DFT results

| Compound | Space group | System | Theory | Remark | Result |
|---|---|---|---|---|---|
| ordered SBr0.5Cl0.5 | P1 | - | r²SCAN+rVV10 | - | electron mass (at 15° from a) 0.92 m_e; electron mass (at 15° from the normal to the ab plane) 2.5 m_e |
| monoclinic Cu2SiS3 | Cc | H_i | DD-RSH-CAM | - | transition level above valence band (+1/-1) 1.28 eV; transition level below conduction band (+1/-1) 1.67 eV |
| Ba2CaAu4Ga3 | P-4m2 | - | r²SCAN | - | states at the Fermi level per eV per atom of its element (Ba 5d) 0.69; states at the Fermi level per eV per atom of its element (Ca 3d) 0.43; states at the Fermi level per eV per atom of its element (Au 5d) 0.094; states at the Fermi level per eV per atom of its element (Ga 4s) 0.051; states at the Fermi level per eV per atom of its element (Ga 4p) 0.81 |
| CeO2(111)/Sr2NI(0001) | - | - | r²SCAN+rVV10 | - | work of separation 0.23 J/m²; shortest distance across 3.50 Å; interface dipole 0.36 eV |
| ordered CaNi2Ge0.5Si0.5 | P-3m1 | - | r²SCAN | - | plasma frequency 5.40 eV; rms Fermi velocity 5.95 ×10⁵ m/s; resistivity times mean free path 10.5 ×10⁻¹⁶ Ω m²; lowest plasma frequency 2.57 eV; highest plasma frequency 6.36 eV; resistivity times mean free path along best axis 7.73 ×10⁻¹⁶ Ω m² |
| KAlS2 | I-4m2 | - | MACE-MPA-0 (machine-learned potential) | without LO-TO splitting | highest zone-center phonon frequency 457 cm⁻¹ |
| Na3Sc2PaTe6 | C2/m | - | r²SCAN+rVV10 | - | states at the Fermi level 0.55 per eV per atom |
| LiCl(100)/BaSrTi2O6(110) [perovskite (100)] heterojunction | - | - | r²SCAN+rVV10 with HSE06 band edges | - | valence offset (film less substrate) -0.455 eV; conduction offset (film less substrate) 4.13 eV |
| NiIrSi2 | Pmm2 | - | r²SCAN | - | calculated band gap 0.00 eV |
| Tl2BaCeCl8 | Pmmm | - | HSE | - | calculated least direct gap 1.12 eV; calculated band gap with spin-orbit coupling 0.98 eV; calculated least direct gap with spin-orbit coupling 1.00 eV |
| SrZrSi2O7 | C2 | - | r²SCAN shifted to the HSE06 gap | - | refractive index at 589 nm (along c) 1.73; refractive index at 589 nm (along b) 1.77; refractive index at 589 nm (perpendicular to the bc plane) 1.78 |
| PSe | C2/m | at 600 K | r²SCAN+rVV10 | - | lattice thermal conductivity 2.2 W/(m K); isotopically pure lattice thermal conductivity 2.2 W/(m K); lattice thermal conductivity in 100 nm grains 1.9 W/(m K); lattice thermal diffusivity 1.3 mm²/s; isochoric heat capacity 1.61 MJ/(m³ K); heat capacity weighted anharmonic linewidth percent of frequency 4.7 |